DFT results

La2GeSe (space group Pmmn) | r²SCAN+rVV10 | imaginary part of the interband dielectric function at 0.5 eV: 22 | imaginary part of the interband dielectric function at 0.75 eV: 17 | imaginary part of the interband dielectric function at 1 eV: 15 | imaginary part of the interband dielectric function at 1.25 eV: 12 | imaginary part of the interband dielectric function at 1.5 eV: 11 | imaginary part of the interband dielectric function at 2 eV: 8.7
MgZr3PdPt2In2 (space group Amm2) | DFT-r2SCAN | imaginary part of the interband dielectric function at 0.5 eV: 30 | imaginary part of the interband dielectric function at 0.75 eV: 27 | imaginary part of the interband dielectric function at 1 eV: 26 | imaginary part of the interband dielectric function at 1.25 eV: 27 | imaginary part of the interband dielectric function at 1.5 eV: 30 | imaginary part of the interband dielectric function at 2 eV: 27
ZrIrZn (space group Cmcm) | DFT-r2SCAN | imaginary part of the interband dielectric function at 3 eV: 14 | imaginary part of the interband dielectric function at 5 eV: 10
LaFeAl3 (space group Pm-3m) | DFT-r2SCAN | imaginary part of the interband dielectric function at 3 eV: 15 | imaginary part of the interband dielectric function at 5 eV: 6.0
LiMoFeAl (space group F-43m) | DFT-r2SCAN | imaginary part of the interband dielectric function at 0.5 eV: 0.22 | imaginary part of the interband dielectric function at 0.75 eV: 10 | imaginary part of the interband dielectric function at 1 eV: 33 | imaginary part of the interband dielectric function at 1.25 eV: 72 | imaginary part of the interband dielectric function at 1.5 eV: 71 | imaginary part of the interband dielectric function at 2 eV: 35
Ca3PdAl3Si2 (space group P-62m) | DFT-r2SCAN | imaginary part of the interband dielectric function at 0.5 eV: 8.0 | imaginary part of the interband dielectric function at 0.75 eV: 7.0 | imaginary part of the interband dielectric function at 1 eV: 19 | imaginary part of the interband dielectric function at 1.25 eV: 32 | imaginary part of the interband dielectric function at 1.5 eV: 25 | imaginary part of the interband dielectric function at 2 eV: 23
Sr2Pd6GaAs (space group R-3m) | DFT-r2SCAN | imaginary part of the interband dielectric function at 0.5 eV: 40 | imaginary part of the interband dielectric function at 0.75 eV: 50 | imaginary part of the interband dielectric function at 1 eV: 39 | imaginary part of the interband dielectric function at 1.25 eV: 26 | imaginary part of the interband dielectric function at 1.5 eV: 20 | imaginary part of the interband dielectric function at 2 eV: 16
Sr3Au4Zn2In2 (space group P-3m1) | DFT-r2SCAN | imaginary part of the interband dielectric function at 0.5 eV: 71 | imaginary part of the interband dielectric function at 0.75 eV: 43 | imaginary part of the interband dielectric function at 1 eV: 19 | imaginary part of the interband dielectric function at 1.25 eV: 14 | imaginary part of the interband dielectric function at 1.5 eV: 15 | imaginary part of the interband dielectric function at 2 eV: 13